DFT results

crystal & space group & case & method & remark & result & measured \\
\hline
orthorhombic aluminum tetraoxycarbide (110) with a hexagonal molybdenum ditelluride (0001) overlayer & - & - & r2SCAN+rVV10 with HSE06 band edges & - & valence band offset Ev(MoTe2) − Ev(Al4CO4) 1.89 eV; conduction band offset Ec(MoTe2) − Ec(Al4CO4) -2.11 eV & - \\
monoclinic EuGe2La2S8 & Cc & - & r2SCAN+rVV10 & - & EFG Vzz (Eu) -11.0 ×10²¹ V/m²; Eu quadrupolar asymmetry parameter ηQ 0.47; Eu quadrupolar coupling magnitude 241 MHz; highest-frequency Eu NQR line 69.6 MHz & - \\
Ca3Mn2Ir2O12 & P1 & - & r2SCAN+U & - & formation enthalpy -1.98 eV per atom & - \\
orthorhombic neodymium gallium oxide & Pnma & - & HSE06 hybrid DFT & 4f levels left out & calculated Eg 5.60 eV & band gap 3.8 eV (single crystal) \\
monoclinic ZrO2 & P21/c & F on O's site next to La on Zr's site & HSE06 hybrid DFT & at or just beyond a band edge in HSE06 & transition level (0/2-) above Ev 5.25 eV; transition level (0/2-) below Ec -0.05 eV & - \\
3R-niobium(IV) sulfide & - & - & HSE06 hybrid DFT & - & size of the largest magnetic moment inside any niobium atomic sphere 0.50 μB & - \\
Na5Nd4Si4O16F & I-4 & at 300 K & r2SCAN meta-GGA & - & cutoff frequency for 50% of the phonon heat transport in 100 nm grains 52 cm-1; cutoff frequency for 90% of the phonon heat transport in 100 nm grains 322 cm-1 & - \\
RaEuHfSnO6 & F-43m & - & r2SCAN meta-GGA & - & number of electrons in occupied 5s states per Sn atom 0.6; barycentre of the filled part of the Sn 5s band referenced to the valence band edge Ev -9.77 eV; number of electrons in occupied 5p states per Sn atom 0.9; barycentre of the filled part of the Sn 5p band referenced to the valence band edge Ev -7.22 eV; number of electrons in occupied 2p states per O atom 5.0; barycentre of the filled part of the O 2p band referenced to the valence band edge Ev -5.21 eV & - \\
NaAgF2 & P3m1 & - & G0W0@HSE06 & - & smallest direct quasiparticle gap from G0W0 on top of HSE06 5.82 eV; difference between the lowest direct and fundamental band gaps (E_dir − Eg) from G₀W₀ on top of HSE06 0.74 eV & - \\
rhombohedral PbSnTe2 & R3m & (10-14) surface plane, top layer Te, then Sn, from the bulk band edges & HSE06 hybrid DFT & - & CBM depth below vacuum 4.49 eV & - \\
orthorhombic Ag2BaS4Zr & I222 & - & r2SCAN and r2SCAN+rVV10 & signs depend on the cell's orientation & 52 component of the linear electro-optic tensor r 6.49 pm/V; 63 component of the linear electro-optic tensor r 5.04 pm/V; 41 component of the linear electro-optic tensor r 4.96 pm/V & - \\
monoclinic CeCl6In2Na & C2/m & - & r2SCAN+U shifted to the HSE06 gap & - & long-wavelength limit of the optical refractive index n∞ 1.78; high-frequency relative permittivity 3.17; optical constant n at 589 nm 1.81; Δn(λ → ∞) 0.018; birefringence at 589 nm 0.020; νd 32 & - \\
rhombohedral Br8K3MnTl3 & R-3m & - & r2SCAN+U+rVV10 & - & magnetic polarization J 0.11 T & - \\
hexagonal molybdenum diselenide (0001) with a cubic copper tantalum selenide (110) overlayer & - & - & r2SCAN+rVV10 & - & work per unit area to separate the interface into two free surfaces 0.356 J m⁻²; shortest film–substrate distance 2.35 Å; interface dipole potential step ΔV 0.362 eV & - \\
Cu2AlTeSe2 & Cmc21 & - & r2SCAN meta-GGA & - & small-sphere absorption in water over the 400–700 nm range 2.3 μm²/μm³; small-sphere absorption in water over the 700–1350 nm range 18 μm²/μm³ & - \\
B20-type manganese monogermanide & - & at 300 K & r2SCAN meta-GGA & - & third-order anharmonic force in classically sampled thermal configurations as a percent of the harmonic force 21; percentage of the inverse lifetime of heat-carrying phonons due to four-phonon collisions 5; percentage of κ_lat carried by phonon coherences 5 & - \\
RhO2 on 3C-SiC(001) & - & - & r2SCAN meta-GGA & - & specific interfacial energy -4.25 J m⁻² & - \\
cubic Bi2Mo2O7 & Fd-3m & - & HSE06 hybrid DFT & - & calculated Eg 0.00 eV & - \\
monoclinic Ge3PRh4 & Pm & - & r2SCAN meta-GGA & - & interband imaginary permittivity ε″ at 0.5 eV 11; interband imaginary permittivity ε″ at 0.75 eV 9.0; interband imaginary permittivity ε″ at 1 eV 8.5; interband imaginary permittivity ε″ at 1.25 eV 9.8; interband imaginary permittivity ε″ at 1.5 eV 14; interband imaginary permittivity ε″ at 2 eV 21 & - \\
tetragonal Al12GaZn3 & P4/mmm & - & r2SCAN meta-GGA & - & calculated Eg 0.00 eV & - \\
SrMn4S5 & R-3m & - & r2SCAN+rVV10 & - & formation enthalpy -1.31 eV per atom & - \\
rhombohedral ordered CdTe0.25S0.75 & R3m & - & r2SCAN + SOC & The undoped crystal's own electrons and holes change the coefficient by 10 μV/K or more up to 10¹⁹ per cm³ at 300 K, up to 10¹⁹ at 600 K and up to 10²⁰ at 900 K, and the second set's often at heavier doping and lower temperature too. Those values, of which some even have their sign reversed, hang on the gap, and on giving electrons and holes the same relaxation time. r2SCAN usually makes a gap too narrow. HSE06 gives these bands a gap of 0.37 eV & undoped Seebeck coefficient at 300 K -24 uV/K; undoped Seebeck coefficient at 600 K -43 uV/K; undoped Seebeck coefficient at 900 K -56 uV/K & - \\
rhombohedral CaS2Y & R-3m & - & PET-OMat-S (machine-learned potential) & - & lowest Γ-point phonon frequency excluding acoustic modes (imaginary reported as negative) 155.4 cm-1 & - \\
rhombohedral PtTe & R-3m & - & r2SCAN meta-GGA & - & (1/ρ)(dρ/dT) at 300 K 0.35 % per K; specific electrical resistance at 77 K 2.7 μΩ-cm; 300 K resistivity of a 8 nm line along the most conductive of the three axes 23 μΩ-cm; electronic mean free path λ at T = 300 K weighted by contribution to the current 9.7 nm; transport relaxation time τtr (Drude model, 300 K) 11 fs; carrier thermal conductivity at 300 K according to the Wiedemann–Franz law 55 W/mK & - \\